DFT results

| Crystal | Symmetry | Case | Functional | Remark | net magnetization [μ_B/atom] |
|---|---|---|---|---|---|
| SSe5Sn2V | Cm | - | r2SCAN+D3(BJ) | - | 0.11 |
| Cr2HgSSe3 | Imm2 | - | r2SCAN | - | 0.86 |
| O5Pu2Se2Ti2 | I4/mmm | - | r2SCAN | - | 0.91 |
| Np2Te5 | P42/nmc | [110] axis strained uniaxially by +0.5% | PBEsol | doubtful: the k-mesh, or the interpolation on it, may be too coarse | 0.92 |
| In3Ti2Zr3 | P63/mcm | - | r2SCAN | - | 0.24 |
| Cu3MnNi2Pd2 | P4/mmm | (2+2) SL | PBEsol | not the ground state | 0.51 |
| Sc4ZrIn | Pmmm | - | r2SCAN | - | 0.17 |
| Te4WZr | C2/m | - | r2SCAN+rVV10 | - | 0.00 |
| LaO6SbSn | P312 | - | r2SCAN+rVV10 | - | 0.00 |
| Sc3SeTe2 | R-3m | - | r2SCAN | the magnetic order is undecided | 0.06 |
| Ag2CoInPd | P3m1 | - | r2SCAN | - | 0.42 |
| Te4V3 | C2/m | - | r2SCAN | - | 1.00 |